Computed values

## CdZn2S3 in Cmc21
r2SCAN+rVV10 results
net magnetization: 0.00 Bohr magnetons per atom

## orthorhombic SrLu2O4 in Cmcm
r²SCAN results
net magnetization: 0.00 Bohr magnetons per atom

## tetragonal Gd3S2F4 in I4/mmm, +3% uniaxial strain along [001], other dimensions held
HSE results
net magnetization: 2.34 Bohr magnetons per atom

## triclinic VCr3Se3S3 in P1
GGA-PBEsol results
remark: not the ground state
net magnetization: 0.98 Bohr magnetons per atom

## hexagonal GdZnAl in P63/mmc
r²SCAN results
net magnetization: 2.53 Bohr magnetons per atom

## monoclinic KCoBr2F in P21/m
r2SCAN+U+rVV10 results
net magnetization: 0.00 Bohr magnetons per atom

## monoclinic Fe2Pd5 in C2/c
r²SCAN results
net magnetization: 1.18 Bohr magnetons per atom

## Sc3Zr2TiCo6 in Cmmm, -2.4% biaxial strain in the (001) plane
r²SCAN results
remark: doubtful: two programs disagree under PBEsol
net magnetization: 0.29 Bohr magnetons per atom

## trigonal BiAuTe in P3m1
r2SCAN+D4 results
net magnetization: 0.00 Bohr magnetons per atom

## CrB-type ScSi in Cmcm
revTPSS results
net magnetization: 0.00 Bohr magnetons per atom

## tetragonal CoCu3Al4 in P4/mmm
GGA-PBEsol results
net magnetization: 0.04 Bohr magnetons per atom

## tetragonal Rb2BeO2 in I4/mmm
r²SCAN results
net magnetization: 0.00 Bohr magnetons per atom